First-principles data

[r2SCAN meta-GGA] Au6La2Sr (P6/mmm): Fermi-level density of states g(E_F) in the presence of SOC = 0.61 per eV per atom
[r2SCAN meta-GGA] B6NbTi4 (Cmmm): ε_2^inter(0.5 eV) = 43, ε_2^inter(0.75 eV) = 31, ε_2^inter(1 eV) = 27, ε_2^inter(1.25 eV) = 25, ε_2^inter(1.5 eV) = 25, ε_2^inter(2 eV) = 20
[r2SCAN meta-GGA] LaYGe3 (Cmcm): wavelength at the reflectance minimum = 470 nm, reflectance R(λ_dip) = 46 %
[r²SCAN with HSE06 band edges] CdSiP2 (I-42d), P on Cd's site, in the growth that favours it most: defect formation energy at the valence band maximum (q = -3) = 8.17 eV
[r²SCAN+U] Ag2CuF6Ni (P21/c): cell volume per atom = 12.2 A^3/atom
[r²SCAN+rVV10] Cd2GeSe4 (I-42m): convex hull distance ΔE_hull = 10 meV atom⁻¹, cohesive energy E_c = 3.05 eV per atom, density ρ = 5.21 g/cm3
[r2SCAN meta-GGA] AlB2-type yttrium diboride (P6/mmm), Sr on the Y site (SrY), 1 in 8: ΔE_sub = 3.03 eV
[HSE06 hybrid DFT] ScSe2(001) surface (C2/m), Se-terminated, with ScSe beneath, from the bulk band edges: surface ionisation energy = 5.37 eV
[HSE06 hybrid DFT] K3DySb2O6 (P-3m1) (remark: 4f levels left out): calculated smallest valence-to-conduction band separation at the same k-point = 4.29 eV, calculated energy gap including spin-orbit interaction = 3.81 eV
[r2SCAN meta-GGA] Fe4Sb4Ti5 (R3m): G-modulus = 63 GPa, Young's modulus E = 158 GPa
[r2SCAN meta-GGA] Ag2CuSr6 (C2/m): reflectivity (450 nm) = 51 %, reflectivity (550 nm) = 70 %, reflectivity (633 nm) = 74 %, reflectivity (650 nm) = 73 %
[r²SCAN+rVV10] Cl2F4PbRb2 (I4/mmm): principal EFG component V_zz at the Rb site = -7.53 ×10²¹ V/m², Rb quadrupolar asymmetry parameter η_Q = 0.00, magnitude of the Rb quadrupole coupling constant = 24.3 MHz, frequency of the uppermost Rb NQR line = 12.1 MHz, principal EFG component V_zz at the Pb site = 3.11 ×10²¹ V/m², Pb quadrupolar asymmetry parameter η_Q = 0.00
[r²SCAN+rVV10] CrNb2Se6 (P-1): calculated energy band gap = 0.00 eV
[r2SCAN meta-GGA] Li5Tl2 (R-3m): density ρ = 5.67 g/cm3, energy above the convex hull of competing phases = -3 meV atom⁻¹, cohesive energy E_c = 1.99 eV per atom, density of states at the Fermi energy = 0.33 per eV per atom
[r²SCAN+SOC] CdHg4Se4Te (I-4m2) (remark: The undoped crystal's own electrons and holes change the coefficient by 10 μV/K or more up to 10¹⁹ per cm³ at 300 K, up to 10²⁰ at 600 K and up to 10²⁰ at 900 K, and the second set's often at heavier doping and lower temperature too. Those values, of which some even have their sign reversed, hang on the gap, and on giving electrons and holes the same relaxation time. r2SCAN can close a real gap): ratio of electrical conductivity to relaxation time at 300 K without doping = 0.76 ×10¹⁸ per Ω m s, ratio of electrical conductivity to relaxation time at 600 K without doping = 2.1 ×10¹⁸ per Ω m s, ratio of electrical conductivity to relaxation time at 900 K without doping = 3.7 ×10¹⁸ per Ω m s
[r²SCAN+SOC] zinc tin phosphide (ZnSnP2) (P-4m2), hole transport (remark: The undoped crystal's own electrons and holes change the coefficient by 10 μV/K or more up to 10¹⁸ per cm³ at 900 K, and the second set's often at heavier doping and lower temperature too. Those values hang on the gap, and on giving electrons and holes the same relaxation time. r2SCAN usually makes a gap too narrow. HSE06 gives these bands a gap of 1.27 eV): Seebeck coefficient α for a doping density of 1e+18/cm³ at 900 K = 488 μV/K, Seebeck coefficient α for a doping density of 1e+19/cm³ at 900 K = 474 μV/K, Seebeck coefficient α for a doping density of 1e+20/cm³ at 900 K = 284 μV/K, Seebeck coefficient α for a doping density of 1e+21/cm³ at 900 K = 118 μV/K